Calculated properties

Q: What does r2SCAN+rVV10 give for amorphous Sb8Se92 (remark: a learned potential made the glass)?
A: The total static dielectric constant is 11.6.

Task: estimate the DFT (r2SCAN) result for amorphous Hf0.74Y0.15Si0.11O1.4N0.35 (remark: a learned potential made the glass).
Answer: static relative permittivity ε_r 18.6

Q: What does DFT (r2SCAN) give for amorphous 66.7HfO2·17Ta2O5·16.4ZrO2 (remark: a learned potential made the glass)?
A: The static relative permittivity ε_r is 19.829.

Task: estimate the DFT (r2SCAN) result for amorphous 66.2SiO2·25Al2O3·8.8ZrO2 (remark: a learned potential made the glass).
Answer: static relative permittivity ε_r 5.781

Q: What does DFT (r2SCAN) give for amorphous 73.4SiO2·20.3B2O3·6.3Al2O3 (remark: a learned potential made the glass)?
A: The static relative permittivity ε_r is 3.87.

Task: estimate the DFT (r2SCAN) result for amorphous (SnO2)0.8(In2O3)0.081(ZnO)0.119 (remark: a learned potential made the glass).
Answer: static relative permittivity ε_r 16.480

Q: What does DFT (r2SCAN) give for amorphous 43.9Nb2O5·37.4SiO2·18.7ZrO2 (remark: a learned potential made the glass)?
A: The static relative permittivity ε_r is 16.923.

Task: estimate the DFT (r2SCAN) result for amorphous Ge34Te50Se16 (remark: a learned potential made the glass).
Answer: static relative permittivity ε_r 19.720

Task: estimate the DFT (r2SCAN) result for amorphous Ge23Sb11Se66 (remark: a learned potential made the glass).
Answer: static relative permittivity ε_r 11.1

Task: estimate the DFT (r2SCAN) result for amorphous 55.1SiO2·26.8B2O3·18.1Na2O (remark: a learned potential made the glass).
Answer: static relative permittivity ε_r 4.91

Q: What does DFT (r2SCAN) give for amorphous 66.7SiO2·20K2O·9.3B2O3·4Na2O (remark: a learned potential made the glass)?
A: The static relative permittivity ε_r is 5.36.

Task: estimate the DFT (r2SCAN) result for amorphous Si31Te5Se64 (remark: a learned potential made the glass).
Answer: static relative permittivity ε_r 6.018

Task: estimate the DFT (r2SCAN) result for amorphous 47.7La2O3·34.4SiO2·8.6Al2O3·9.4ZrO2 (remark: a learned potential made the glass).
Answer: static relative permittivity ε_r 18.496

Q: What does DFT (r2SCAN) give for amorphous Ti39Hf37Zr24 oxide (remark: a learned potential made the glass)?
A: The static relative permittivity ε_r is 20.8.

Task: estimate the DFT (r2SCAN) result for amorphous Si74N26 (at.%, mass density 2.586 g cm⁻³) (remark: a learned potential made the glass).
Answer: static relative permittivity ε_r 15.472

Q: What does DFT (r2SCAN) give for amorphous 30.7Y2O3·35.3HfO2·34ZrO2 (remark: a learned potential made the glass)?
A: The static relative permittivity ε_r is 19.348.